Simulation summary

α-uranyl dihydroxide, (111)-oriented surface, H-terminated, with O beneath, from the bulk band edges; HSE06; surface electron affinity 3.90 eV
HfFe2F8 (No. 121), (110)-oriented surface, t_film = 7.0 Å; PBEsol; surface electron affinity 5.52 eV
SrPo (Fm-3m), (001) surface, 6.8 Å film; v2-sregTM; surface electron affinity 2.59 eV
BaCo2P2O8 (No. 148), (0001)-oriented surface, Co-terminated, with 3 O beneath, from the bulk band edges; HSE06; surface electron affinity 3.08 eV
Ra2AsI (R-3m), (11-20) surface, 4.9 Å film; PBEsol; surface electron affinity 1.98 eV
NdCsO2 (No. 194), (11-20)-oriented surface, NdCsO2-terminated, with NdCsO2 beneath, from the bulk band edges; HSE06 (remark: 4f levels left out); surface electron affinity -0.60 eV
AlGaAg2Te4 (No. 82), (101)-oriented surface, Te-terminated, with Ga beneath, from the bulk band edges; r²SCAN+rVV10; surface electron affinity 4.09 eV
TlAsTe2 (No. 160), (11-20)-oriented surface, t_film = 4.2 Å; BEEF-vdW; surface electron affinity 3.90 eV
CuBaTe2O7 (No. 40), (010)-oriented surface, Ba-terminated, with 2 O beneath, from the bulk band edges; r²SCAN; surface electron affinity 2.84 eV
MgZn7Se8 (F-43m), (110) surface, ending in Zn4Se4 over MgZn3Se4, from the bulk band edges; HSE06; surface electron affinity 3.95 eV
PdCaSeO6 (No. 149), (11-20)-oriented surface, t_film = 7.5 Å; HISS; surface electron affinity 5.54 eV
InSb5Se4Te5 (Cm), sheet, 2 layers; sX-LDA (remark: doubtful); surface electron affinity 4.64 eV
lithium manganese(III,IV) oxide (LiMn2O4) (No. 12), (110)-oriented surface, Mn-terminated, with Li beneath, from the bulk band edges; HSE06; surface electron affinity 1.22 eV
cooperite (platinous sulfide), (100)-oriented surface, terminated by a half-occupied layer of PtS2, with Pt beneath, from the bulk band edges; HSE06; surface electron affinity 4.90 eV
AlGaIn2Te4 (No. 5), (100)-oriented surface, t_film = 7.0 Å; HISS; surface electron affinity 3.79 eV
Zn3(HPO4)(SeO3)2·H2O (No. 2), (21-1)-oriented surface, O-terminated, with HO8Se beneath, from the bulk band edges; HSE06; surface electron affinity 2.27 eV
trigonal GST-124, (0001)-oriented surface, Te-terminated, with Sb beneath, from the bulk band edges; HSE06; surface electron affinity 4.13 eV
Bi5La3O12 (No. 217), (211)-oriented surface, terminated by 2 La, with Bi2O4 beneath, from the bulk band edges; HSE06; surface electron affinity 1.97 eV
CdI2-type stannic selenide, (01-13)-oriented surface, Se-terminated, with Sn beneath, from the bulk band edges; r²SCAN+rVV10; surface electron affinity 5.27 eV [experiment: SnSe2 (P-3m1): surface electron affinity 5.18 eV (n-type)]
VLiCs2O4 (No. 36), (041)-oriented surface, Cs-terminated, with CsO, O and V beneath, from the bulk band edges; r²SCAN; surface electron affinity -0.17 eV
Sc7Cl12 (No. 146), (10-10)-oriented surface, Cl-terminated, with Cl, Cl, Sc (out of ScCl), Cl, Sc, Cl, ScCl and Sc beneath, from the bulk band edges; r²SCAN; surface electron affinity 3.71 eV
InB2P2As (No. 156), (11-20)-oriented surface, t_film = 3.5 Å; HSE06; surface electron affinity 3.94 eV
ZnMgSe2 (No. 31), (100)-oriented surface, t_film = 8.2 Å; HSE06; surface electron affinity 3.30 eV
trimanganese bis(orthophosphate) (Mn3(PO4)2) (No. 14), (10-2)-oriented surface, O-terminated, with MnO beneath, from the bulk band edges; HSE06; surface electron affinity 2.62 eV